Formula, Symmetry, Functional, Result
Ta2NbC2Si, I4mm, PET-OMat-S (machine-learned potential), conventional cell volume 170.1 Å³; number of atoms in the cell 12; volume per atom 14.17 Å³
In2Ag6Ni3, C2/m, hybrid DFT (HSE06), unit cell volume 354.9 Å³; number of formula units Z 2